Q: What does DFT-LDA give for Rb3Cr3SeS5 (space group Cm)?
A: The largest local magnetic moment (spin contribution) is 2.946 μB.